Simulation summary

According to r²SCAN, MnRhNiIn (Pmmm) has a N(E) within ~0.2 eV of EF of 0.310 states/eV per atom, a Fermi-surface average of vF of 5.330 10⁵ m/s, a spin polarisation near the Fermi level of 16.41 %, a Hill-averaged shear modulus GH of 60.32 GPa, an E_VRH of 160.4 GPa and a maximum local spin moment of 4.102 μ_B.
At the r²SCAN level, Fe3Co (#71) (ε_biax = +4.5% in the (010) plane) shows a N(E) within ~0.2 eV of EF of 0.377 states/eV per atom, a Fermi-surface average of vF of 5.580 10⁵ m/s, a spin polarisation near the Fermi level of -28.73 %, a maximum local spin moment of 2.968 μ_B and a ⟨σ∥⟩ (tension positive) of 12.06 GPa.
According to r2SCAN+D3(BJ)-ATM, 211 MAX phase V2AlC (ε_biax = -1% in the (10-10) plane) has a N(E) within ~0.2 eV of EF of 0.524 states/eV per atom, an elastic strain energy of 2.987 meV per atom and a ⟨σ∥⟩ (tension positive) of -4.245 GPa.
According to MS1, Mg3Pt3Al2 (Immm) (on the lattice of Mg3Pt3Zn2) has a N(E) within ~0.2 eV of EF of 0.348 states/eV per atom.
According to r²SCAN, K4IrS4 (#12) (remark: not the ground state) has a N(E) within ~0.2 eV of EF of 0.205 states/eV per atom, a spin polarisation near the Fermi level of -99.72 %, a Hill-averaged shear modulus GH of 10.83 GPa, an E_VRH of 27.94 GPa, a maximum local spin moment of 1.379 μ_B and a Poisson's ratio (Voigt–Reuss–Hill average) of 0.290.
At the r2SCAN+SOC level, Ti2RhC (#194) (fixed V2RhC cell) shows a N(E) within ~0.2 eV of EF of 0.412 states/eV per atom.
According to r2SCAN+SOC, InAl2NAs2 (#8) (pressure: 4 GPa) has a N(E) within ~0.2 eV of EF of 0.041 states/eV per atom.
At the SCAN level, HfAuMg2 (#216) shows a N(E) within ~0.2 eV of EF of 0.432 states/eV per atom.
According to r²SCAN, the (10-10) VMoP2 surface (#164) (10.9 Å thin film) has a N(E) within ~0.2 eV of EF of 0.633 states/eV per atom.
According to GGA-PBEsol, the (110) surface of PdAgZn2 (Fm-3m) (6.5 Å film) has a N(E) within ~0.2 eV of EF of 0.385 states/eV per atom.
At the GGA-PBEsol level, Ba2TaSnO6 (P4/mmm) (-0.75% uniaxial strain along [110]) shows a N(E) within ~0.2 eV of EF of 0.109 states/eV per atom, an elastic strain energy of 0.528 meV per atom and a uniaxial stress (+ tensile, − compressive) of -1.571 GPa.
At the HSE level, TiMo3 (#71) shows a N(E) within ~0.2 eV of EF of 0.498 states/eV per atom and a Fermi-surface average of vF of 5.692 10⁵ m/s.